Calculated properties

With PBE+D3(BJ), we obtain for SnHfS2Se2 (space group P3m1, #156) a unit cell volume of 142.4 Å³ and a number of atoms in the cell of 6.